Computed values

DFT-r2SCAN gives Ti4ZnGa3 in Fmmm a unscreened plasma energy of free electrons of 4.09 eV, a least unscreened plasma energy over polarisations of 3.42 eV, a lowest plasmon of 16.20 eV, a sunlight absorbed by an opaque piece of 46 %, a daylight through a 10 nm film of 27 % and a width of hyperbolic range of 0.00 eV.
DFT-r2SCAN gives Sr2RuRhGe2 in #115 a unscreened plasma energy of free electrons of 2.86 eV, a least unscreened plasma energy over polarisations of 2.81 eV, a lowest plasmon of 13.62 eV, a sunlight absorbed by an opaque piece of 53 %, a daylight through a 10 nm film of 38 % and a width of hyperbolic range of 0.00 eV.
DFT-r2SCAN predicts that La4Rh7Ga6 in #229 has a unscreened plasma energy of free electrons of 3.34 eV, a lowest plasmon of 13.37 eV, a sunlight absorbed by an opaque piece of 44 %, a daylight through a 10 nm film of 25 % and a mean interband ε2 from 800 to 2500 nm of 38.
DFT-r2SCAN predicts that Pt2Ag5Au5 in #12 has a unscreened plasma energy of free electrons of 5.98 eV, a least unscreened plasma energy over polarisations of 5.42 eV, a plasmonic quality −ε1/ε2 at 633 nm of 0.72, a sunlight absorbed by an opaque piece of 30 %, a daylight through a 10 nm film of 33 % and a width of hyperbolic range of 0.00 eV.